Compound; Symmetry; System; measured; Theory; Result
Co1 Ti2 Zn1; #123; -; -; r2SCAN meta-GGA; "volume scaling exponent of the magnetic moment 1.25; B 135 GPa"
Cu1 Pd1 Ru1; #166; -; -; r2SCAN meta-GGA; total magnetic moment per atom 0.00 μB per atom
C1 Cr1 N4 Zr4; #107; -; -; r2SCAN meta-GGA; total magnetic moment per atom 0.31 μB per atom
kesterite Ag2ZnSiSe4; -; -; -; r2SCAN+rVV10; total magnetic moment per atom 0.00 μB per atom
Au1 Po1 Rb1; #51; -; -; r2SCAN+rVV10 shifted to the HSE06 gap; "refractive index in the long-wavelength limit 2.87; optical dielectric constant 8.27; index of refraction at 589 nm 3.68; optical anisotropy Δn in the long-wavelength limit 1.102; optical anisotropy Δn (589 nm) 2.182; photon energy at which the direct absorption coefficient reaches 1 μm⁻¹ 1.61 eV"
As3 Ge1 La8 Te4; #166; -; -; r2SCAN+rVV10; density of states at the Fermi level with spin-orbit coupling 0.41 per eV per atom
ordered Cs0.5Rb1.5Te; #115; -; -; SevenNet-l3i5 (machine-learned potential); "second-order elastic constant C44 4.33 GPa; Poisson's ratio (Hill) 0.315; polycrystalline longitudinal sound velocity 2.313 km s⁻¹; S-wave velocity of the polycrystalline material 1.204 km s⁻¹; θ_D^el 105.5 K"
Sr2Cu2HfSe5; C2/m; (010) surface, 8.0 Å film; -; HSE06 hybrid DFT; surface ionization potential (IP) 5.18 eV
As1 In1; #136; -; "As1 In1 (F-43m): refractive index 3.42 (at 10000 nm, 300 K); As1 In1 (phase not stated): electronic permittivity 12.3 (optical frequency)"; r2SCAN+rVV10 shifted to the HSE06 gap; "refractive index in the long-wavelength limit 3.30; optical dielectric constant 10.9; index of refraction at 589 nm 3.55; optical anisotropy Δn in the long-wavelength limit 0.050; optical anisotropy Δn (589 nm) 0.033; photon energy at which the direct absorption coefficient reaches 1 μm⁻¹ 0.64 eV"
As1 Ni1 Zn1; #31; -; -; DFT (PBEsol); cell volume per atom 14.3 Å³ per atom
C3 Mn2 O9; #2; -; -; r2SCAN+U shifted to the HSE06 gap; "refractive index at 589 nm at 28° to the c axis 1.73; refractive index n for 589 nm light polarised nearly perpendicular to (010) 1.82; refractive index at 589 nm in a direction 32° from the a axis 2.22"
C2H10CeCl3O3; #2; -; -; r2SCAN+rVV10; net magnetization 0.053 T
Bi1 Mg1 O3; #14; -; -; r2SCAN meta-GGA; splitting of the top two valence bands 0.00 eV
B1 Co1; #62; +1.5% biaxial strain in the (010) plane; -; TM; "DOS within ~0.2 eV of E_F 0.279 states/eV per atom; energy difference ΔE with respect to the unstrained lattice 5.376 meV atom⁻¹; average in-plane stress (σ_xx + σ_yy)/2 (tensile > 0) 7.382 GPa"
C5H5Ag2Cl2NS; #14; -; -; r2SCAN+rVV10 shifted to the HSE06 gap; "refractive index at 589 nm in a direction 19° from the a axis 2.02; refractive index n_b at 589 nm 2.06; refractive index at 589 nm at 17° to the c axis 2.60"
Ba1 Mg1 Si1; #129; -; -; HSE06 + spin-orbit coupling; "equilibrium electron-hole pair density of the undoped crystal at 300 K 1.5e+20 cm^-3; equilibrium electron-hole pair density of the undoped crystal at 600 K 1.6e+20 cm^-3; equilibrium electron-hole pair density of the undoped crystal at 900 K 1.9e+20 cm^-3"